monoclinic Pd-Cu-Sn compound Pd8Cu2Sn in C2/m | r²SCAN | real relative permittivity (n² − k²) at 633 nm -9.2 | imaginary part of the relative permittivity at 633 nm 19
tetragonal Ca-Ag-Au compound Ca4AgAu3 in I4/mmm | r²SCAN | real relative permittivity (n² − k²) at 633 nm -3.2 | imaginary part of the relative permittivity at 633 nm 7.3
trigonal strontium rhodium palladium arsenide Sr3Rh2Pd2As4 in P-3m1 | r²SCAN | real relative permittivity (n² − k²) at 633 nm 1.5 | imaginary part of the relative permittivity at 633 nm 14
monoclinic Zr-Pt-Zn compound Zr2Pt2Zn3 in C2/m | r²SCAN | real relative permittivity (n² − k²) at 633 nm -2.9 | imaginary part of the relative permittivity at 633 nm 19
monoclinic scandium palladium germanide Sc2PdGe in P21/m | r²SCAN | real relative permittivity (n² − k²) at 633 nm -0.74 | imaginary part of the relative permittivity at 633 nm 19
tetragonal V-Ru-Ga compound VRu5Ga4 in P4/mmm | r²SCAN | real relative permittivity (n² − k²) at 633 nm 4.3 | imaginary part of the relative permittivity at 633 nm 19
tetragonal lanthanum cerium nitride La4CeN5 in I4 | r²SCAN | real relative permittivity (n² − k²) at 633 nm 6.8 | imaginary part of the relative permittivity at 633 nm 3.2
Y6Bi2As3Te in C2/m | r²SCAN+rVV10 | real relative permittivity (n² − k²) at 633 nm 9.2 | imaginary part of the relative permittivity at 633 nm 9.3
Mg5Ag4Al in P4/mmm | r²SCAN | real relative permittivity (n² − k²) at 633 nm -26 | imaginary part of the relative permittivity at 633 nm 19
monoclinic magnesium rhodium germanide Mg2RhGe2 in C2/m | r²SCAN | real relative permittivity (n² − k²) at 633 nm -0.42 | imaginary part of the relative permittivity at 633 nm 15
hexagonal titanium beryllium antimonide Ti6BeSb2 in P-62m | r²SCAN | real relative permittivity (n² − k²) at 633 nm 2.2 | imaginary part of the relative permittivity at 633 nm 20
Mg3RhIr2Sn3 in P-62m | r²SCAN | real relative permittivity (n² − k²) at 633 nm -2.8 | imaginary part of the relative permittivity at 633 nm 13
tetragonal Mg-Ag-Au compound MgAgAu14 in P4/mmm | r²SCAN | real relative permittivity (n² − k²) at 633 nm -13 | imaginary part of the relative permittivity at 633 nm 2.7
La3Ni7Si4 in C2/m | r²SCAN | real relative permittivity (n² − k²) at 633 nm -3.9 | imaginary part of the relative permittivity at 633 nm 19
VRh4Pt4 in I4/mmm | r²SCAN | real relative permittivity (n² − k²) at 633 nm -31 | imaginary part of the relative permittivity at 633 nm 38
LaNiAl9 in P63/mmc | r²SCAN | real relative permittivity (n² − k²) at 633 nm -19 | imaginary part of the relative permittivity at 633 nm 34
rhombohedral barium palladium silver boride Ba2Pd6AgB in R-3m | r²SCAN | real relative permittivity (n² − k²) at 633 nm 0.08 | imaginary part of the relative permittivity at 633 nm 22
NaTl-type LiZn in Fd-3m | r²SCAN | real relative permittivity (n² − k²) at 633 nm -16 | imaginary part of the relative permittivity at 633 nm 3.0
tetragonal lanthanum gold zinc silicide LaAu2ZnSi in I-4m2 | r²SCAN | real relative permittivity (n² − k²) at 633 nm -2.9 | imaginary part of the relative permittivity at 633 nm 25
monoclinic Cu-Au-Al compound CuAuAl in C2/m | r²SCAN | real relative permittivity (n² − k²) at 633 nm -15 | imaginary part of the relative permittivity at 633 nm 12
hexagonal Ba-Cu-Al compound Ba2Cu7Al12 in P-6 | r²SCAN | real relative permittivity (n² − k²) at 633 nm -7.6 | imaginary part of the relative permittivity at 633 nm 28
orthorhombic titanium vanadium boride TiV2B in Cmcm | r²SCAN | real relative permittivity (n² − k²) at 633 nm 3.6 | imaginary part of the relative permittivity at 633 nm 26
tetragonal V-Ni-Ga compound VNiGa in I4mm | r²SCAN | real relative permittivity (n² − k²) at 633 nm 6.8 | imaginary part of the relative permittivity at 633 nm 24
cubic barium palladium silicide BaPd4Si12 in Im-3 | r²SCAN | real relative permittivity (n² − k²) at 633 nm 0.52 | imaginary part of the relative permittivity at 633 nm 21